Calculations on monoclinic C₁₅H₂₀N₄ in C2/m with r2SCAN+rVV10 shifted to the HSE06 gap yield an onset of direct absorption at 1 per μm of 3.75 eV, a calculated onset above band gap of 0.06 eV, an onset of direct absorption at 10 per μm of 6.37 eV, a direct absorption at 589 nm of 0.00 per μm and an efficiency of an ideal solar cell 0.5 μm thick by direct absorption of 0.4 %. With r2SCAN shifted to the HSE06 gap, we obtain for monoclinic Nd₂V₂O₄(SeO₃)₄·H₂O in C2/c (remark: 4f levels left out) an onset of direct absorption at 1 per μm of 3.82 eV, a calculated onset above band gap of 0.42 eV, an onset of direct absorption at 10 per μm of 3.92 eV, a direct absorption at 589 nm of 0.00 per μm and an efficiency of an ideal solar cell 0.5 μm thick by direct absorption of 0.6 %.